formula & space group & method & result \\
\hline
tetragonal Cd5Sb2Br4 & I-4, No. 82 & r2SCAN+rVV10 & unit cell volume 710.2 Å³; number of atoms in the cell 22 \\
TiO2(B) & C2/m & SevenNet-0+D3(BJ) (machine-learned potential) & unit cell volume 288.4 Å³; number of atoms in the cell 24 \\
Ba2TlTaO6 & Fm-3m & r2SCAN+D3(BJ)-ATM & cell volume V (Z = 4) 595.7 Å³; volume per atom 14.89 Å³ \\
orthorhombic Ni9Ga & Amm2, No. 38 & DFT (PBE) & unit cell volume (Z = 2) 223.0 Å³ \\
trigonal Cr2WRh9 & P-3m1, No. 164 & PET-OMat-S (machine-learned potential) & unit cell volume 166.8 Å³; number of formula units Z 1; volume per atom 13.90 Å³ \\
orthorhombic BaSrI3 & Cmc21, No. 36 & DFT (r2SCAN) & unit cell volume 1755 Å³; number of atoms in the cell 40 \\
C40 TaGe2 & - & hybrid DFT (HSE06) & cell volume V 143.6 Å³; number of atoms in the cell 9; volume per atom 15.96 Å³ \\
cubic Sn3Sb2 & Pn-3m, No. 224 & DFT (PBEsol) & unit cell volume 351.3 Å³; number of atoms in the cell 10; volume per atom 35.13 Å³ \\
tetragonal ErCo2Ge2 & I4/mmm, No. 139 & DFT (PBEsol) & cell volume V (Z = 2) 152.2 Å³ \\
rhombohedral MnVS2 & R3m, No. 160 & r2SCAN+rVV10 & unit cell volume (hexagonal axes, 12 atoms) 215.2 Å³ \\
Ca3IrZn & P21/c & DFT (r2SCAN) & unit cell volume 523.4 Å³; number of atoms in the cell 20 \\
hexagonal Mg7Bi & P-6m2, No. 187 & DFT (PBE) & conventional cell volume 191.0 Å³; number of formula units Z 1 \\